Computed values

When normal spinel magnesium aluminate is calculated with PET-OMat-S (machine-learned potential), the longitudinal sound speed in the polycrystalline material is 9.555 km s⁻¹, the isotropic aggregate VS is 5.431 km s⁻¹ and the θD^el is 841.6 K. In experiments on MgAl2O4 (Fd-3m), the longitudinal speed of sound is 9730 m/s, or 9.73 km/s (spinel, polycrystal), the transverse speed of sound is 5.65 km/s (spinel) and the Debye temperature is 862 K (300 K, from elastic constants).
When TaCsB₂O₆ in Pmn2₁, No. 31 is calculated with DD-r2SCANH with spin-orbit coupling, the calculated electronic band gap is 6.59 eV.